At the r2SCAN with HSE06 band edges level, Sn_Bi in triclinic Ta₂Bi₄O₁₁ (P1̄, triclinic) (most favourable growth environment for this defect, position 2i, (x, y, z) = (0.07, 0.05, 0.32)) shows a formation energy with Fermi level at valence band top (charge 0) of 1.98 eV and a formation energy with Fermi level at valence band top (charge -1) of 3.35 eV. According to r2SCAN+rVV10 with HSE06 band edges, Sb_Ga in cubic AlGa₇Sb₈ (F4̄3m, cubic) (at (0, 0, 0) on Wyckoff site 4a, growth optimized to form this defect) (remark: further charges may be stable) has a formation energy with Fermi level at valence band top (charge +2) of 0.77 eV, a formation energy with Fermi level at valence band top (charge +1) of 1.06 eV and a formation energy with Fermi level at valence band top (charge 0) of 1.72 eV. At the r2SCAN+rVV10 with HSE06 band edges level, Hᵢ in orthorhombic vanadium pentoxide (Cmcm, orthorhombic) (reservoirs: phases into which the host would decompose) (remark: further charges may be stable) shows a formation energy with Fermi level at valence band top (charge +1) of -1.78 eV, a formation energy with Fermi level at valence band top (charge 0) of 1.20 eV and a formation energy with Fermi level at valence band top (charge -1) of 5.89 eV. According to r2SCAN+rVV10 with HSE06 band edges, Pm on K's site in K2GeAs2 (Ibam) (in the growth that favours it most) has a formation energy with Fermi level at valence band top (charge +2) of 1.17 eV. At the r2SCAN with HSE06 band edges level, Scᵢ in orthorhombic calcium scandate (Cmcm, orthorhombic) (growth conditions giving the lowest defect formation energy) (remark: further charges may be stable) shows a formation energy with Fermi level at valence band top (charge +3) of -7.77 eV. At the r2SCAN with HSE06 band edges level, Si on Al's site in K2LiAlP2 (Ibam) (in the growth that favours it most) shows a formation energy with Fermi level at valence band top (charge +1) of -1.00 eV, a formation energy with Fermi level at valence band top (charge 0) of 1.22 eV and a formation energy with Fermi level at valence band top (charge -1) of 3.67 eV. According to r2SCAN with HSE06 band edges, interstitial O in BaBPO5 (P3221) (in the growth that favours it most) has a formation energy with Fermi level at valence band top (charge +1) of 1.95 eV, a formation energy with Fermi level at valence band top (charge 0) of 2.62 eV, a formation energy with Fermi level at valence band top (charge -1) of 5.75 eV and a formation energy with Fermi level at valence band top (charge -2) of 8.59 eV. According to r2SCAN with HSE06 band edges, Ti vacancy in Ti2Rh2SbAs (Pm) (site 1b at 0.63 0.5 0.88, in the growth that favours it most) (remark: further charges may be stable) has a formation energy with Fermi level at valence band top (charge +2) of 1.45 eV, a formation energy with Fermi level at valence band top (charge +1) of 1.76 eV, a formation energy with Fermi level at valence band top (charge 0) of 2.14 eV, a formation energy with Fermi level at valence band top (charge -1) of 2.59 eV, a formation energy with Fermi level at valence band top (charge -2) of 3.07 eV and a formation energy with Fermi level at valence band top (charge -3) of 3.62 eV. At the r2SCAN with HSE06 band edges level, Sn_Zn in chalcopyrite zinc tin nitride (reservoirs: phases into which the host would decompose) (remark: further charges may be stable) shows a formation energy with Fermi level at valence band top (charge +2) of -1.81 eV and a formation energy with Fermi level at valence band top (charge +1) of -0.67 eV. At the r2SCAN+rVV10 with HSE06 band edges level, As_Si in monoclinic silicon disulfide (P2₁/c, monoclinic) (growth conditions giving the lowest defect formation energy) shows a formation energy with Fermi level at valence band top (charge +1) of -0.61 eV, a formation energy with Fermi level at valence band top (charge 0) of 1.08 eV and a formation energy with Fermi level at valence band top (charge -1) of 3.20 eV. According to r2SCAN with HSE06 band edges, N_S in monoclinic Cu₂B₂SeS₃ (C2, monoclinic) (Wyckoff site 2b, x = 0, y = 0.72, z = 0.5, growth conditions minimizing the defect formation energy) has a formation energy with Fermi level at valence band top (charge 0) of 3.26 eV and a formation energy with Fermi level at valence band top (charge -1) of 3.35 eV. At the r2SCAN with HSE06 band edges level, Fᵢ in orthorhombic NH₄CsF₂ (Pnma, orthorhombic) (reservoirs: phases into which the host would decompose) shows a formation energy with Fermi level at valence band top (charge 0) of 3.09 eV and a formation energy with Fermi level at valence band top (charge -1) of 5.95 eV. According to r2SCAN+rVV10 with HSE06 band edges, Se_Sb in monoclinic BiSb₃Se₆ (P2₁/m, monoclinic) (2e position (0.35, 0.25, 0.93), grown under conditions most conducive to this defect) has a formation energy with Fermi level at valence band top (charge +1) of 0.64 eV and a formation energy with Fermi level at valence band top (charge -1) of 1.15 eV. At the r2SCAN with HSE06 band edges level, S on Se's site in ScSe2 (C2/m) (site 4i at 0.19 0 0.72, in the growth that favours it most) shows a formation energy with Fermi level at valence band top (charge 0) of 0.08 eV and a formation energy with Fermi level at valence band top (charge -2) of 2.06 eV. According to r2SCAN with HSE06 band edges, Co on Ga's site in NdGa3(BO3)4 (R32) (in the growth that favours it most) has a formation energy with Fermi level at valence band top (charge +1) of -0.57 eV, a formation energy with Fermi level at valence band top (charge 0) of 0.63 eV, a formation energy with Fermi level at valence band top (charge -1) of 3.69 eV and a formation energy with Fermi level at valence band top (charge -2) of 9.54 eV. At the r2SCAN with HSE06 band edges level, Ga_In in orthorhombic GaInN₂ (Pmc2₁, orthorhombic) (reservoirs: phases into which the host would decompose) shows a formation energy with Fermi level at valence band top (charge 0) of 0.12 eV. At the r2SCAN with HSE06 band edges level, Be_Si in orthorhombic BeSiAsP (I2₁2₁2₁, orthorhombic) (growth conditions giving the lowest defect formation energy) (remark: further charges may be stable) shows a formation energy with Fermi level at valence band top (charge -1) of 1.78 eV and a formation energy with Fermi level at valence band top (charge -2) of 2.42 eV. At the r2SCAN with HSE06 band edges level, Vac_Pt in pyrite-type platinum diphosphide (growth conditions giving the lowest defect formation energy) (remark: further charges may be stable) shows a formation energy with Fermi level at valence band top (charge -3) of 7.24 eV and a formation energy with Fermi level at valence band top (charge -4) of 8.60 eV. At the r2SCAN with HSE06 band edges level, Biᵢ in sillenite-type TiBi₁₂O₂₀ (growth conditions giving the lowest defect formation energy) (remark: further charges may be stable) shows a formation energy with Fermi level at valence band top (charge +3) of -3.23 eV and a formation energy with Fermi level at valence band top (charge +1) of 1.77 eV. According to r2SCAN+rVV10 with HSE06 band edges, Vac_C in triclinic C₁₆H₁₅NO₃S₂ (P1̄, triclinic) (chemical potentials from equilibrium with the compound's decomposition products, position 2i, (x, y, z) = (0.08, 0.71, 0.52)) has a formation energy with Fermi level at valence band top (charge 0) of 0.72 eV. According to r2SCAN with HSE06 band edges, Si_N in gamma-silicon nitride (Fd3̄m, cubic) (growth conditions giving the lowest defect formation energy) has a formation energy with Fermi level at valence band top (charge +2) of 3.02 eV, a formation energy with Fermi level at valence band top (charge +1) of 5.83 eV, a formation energy with Fermi level at valence band top (charge 0) of 8.91 eV and a formation energy with Fermi level at valence band top (charge -1) of 12.57 eV. According to r2SCAN+rVV10 with HSE06 band edges, Te_Sb in rhombohedral BiSbTe₃ (R3m, rhombohedral) (growth conditions giving the lowest defect formation energy) has a formation energy with Fermi level at valence band top (charge +1) of 0.29 eV, a formation energy with Fermi level at valence band top (charge 0) of 0.75 eV and a formation energy with Fermi level at valence band top (charge -1) of 1.20 eV. According to r2SCAN+rVV10 with HSE06 band edges, N_Te in triclinic In₂ZnTe₃Se (P1, triclinic) (at (0.39, 0.36, 0.73) on Wyckoff site 1a, growth optimized to form this defect) (remark: further charges may be stable) has a formation energy with Fermi level at valence band top (charge +1) of 4.13 eV, a formation energy with Fermi level at valence band top (charge 0) of 3.24 eV and a formation energy with Fermi level at valence band top (charge -1) of 3.62 eV. According to r2SCAN with HSE06 band edges, Ag_Na in cubic PtNa₂H₆ (Fm3̄m, cubic) (reservoirs: phases into which the host would decompose) has a formation energy with Fermi level at valence band top (charge +3) of -0.02 eV, a formation energy with Fermi level at valence band top (charge +2) of -0.39 eV, a formation energy with Fermi level at valence band top (charge +1) of 0.57 eV, a formation energy with Fermi level at valence band top (charge 0) of 1.81 eV, a formation energy with Fermi level at valence band top (charge -1) of 6.73 eV and a formation energy with Fermi level at valence band top (charge -2) of 11.32 eV. According to r2SCAN with HSE06 band edges, Vac_Zn in LiNbO3-type zinc metagermanate (R3c, rhombohedral) (growth conditions giving the lowest defect formation energy) has a formation energy with Fermi level at valence band top (charge +2) of 2.81 eV, a formation energy with Fermi level at valence band top (charge +1) of 3.34 eV, a formation energy with Fermi level at valence band top (charge -1) of 5.05 eV and a formation energy with Fermi level at valence band top (charge -2) of 6.29 eV. At the r2SCAN with HSE06 band edges level, N_O in orthorhombic Ta₃NaO₈ (Ibam, orthorhombic) (16k position, fractional coordinates 0.19, 0.36, 0.3, growth optimized for forming this defect) (remark: further charges may be stable) shows a formation energy with Fermi level at valence band top (charge +3) of -2.89 eV, a formation energy with Fermi level at valence band top (charge +2) of -1.11 eV, a formation energy with Fermi level at valence band top (charge +1) of 0.72 eV, a formation energy with Fermi level at valence band top (charge 0) of 2.62 eV and a formation energy with Fermi level at valence band top (charge -1) of 4.33 eV. According to r2SCAN with HSE06 band edges, Tm on Zn's site in Zn2AlO2N (Cmc21) (in equilibrium with the phases into which the crystal would decompose) has a formation energy with Fermi level at valence band top (charge +1) of -0.97 eV and a formation energy with Fermi level at valence band top (charge 0) of 2.29 eV. At the r2SCAN with HSE06 band edges level, Mg on Y's site in Y5ScN6 (C2/m) (site 4g at 0 0.34 0, in the growth that favours it most) shows a formation energy with Fermi level at valence band top (charge 0) of 1.76 eV and a formation energy with Fermi level at valence band top (charge -1) of 1.76 eV. At the r2SCAN+rVV10 with HSE06 band edges level, Teᵢ in monoclinic Sn₂TeSe₆ (C2/m, monoclinic) (growth conditions giving the lowest defect formation energy) (remark: further charges may be stable) shows a formation energy with Fermi level at valence band top (charge +4) of -0.23 eV. According to r2SCAN with HSE06 band edges, F_O in monoclinic Pb₃GeO₅ (P2₁, monoclinic) (at (0.12, 0.69, 0.89) on Wyckoff site 2a, growth optimized to form this defect) has a formation energy with Fermi level at valence band top (charge +1) of -1.69 eV, a formation energy with Fermi level at valence band top (charge 0) of 1.39 eV and a formation energy with Fermi level at valence band top (charge -1) of 3.99 eV. According to r2SCAN with HSE06 band edges, F_O in orthorhombic PtP₂O₆ (Pmna, orthorhombic) (most favourable growth environment for this defect, position 8i, (x, y, z) = (0.11, 0.26, 0.83)) has a formation energy with Fermi level at valence band top (charge +1) of 0.97 eV, a formation energy with Fermi level at valence band top (charge 0) of 2.93 eV and a formation energy with Fermi level at valence band top (charge -1) of 3.87 eV. According to r2SCAN+rVV10 with HSE06 band edges, interstitial Sb in GaAlSb2 (I-42d) (in the growth that favours it most) has a formation energy with Fermi level at valence band top (charge +1) of 2.73 eV, a formation energy with Fermi level at valence band top (charge 0) of 3.27 eV, a formation energy with Fermi level at valence band top (charge -1) of 3.86 eV, a formation energy with Fermi level at valence band top (charge -2) of 5.76 eV and a formation energy with Fermi level at valence band top (charge -3) of 6.95 eV.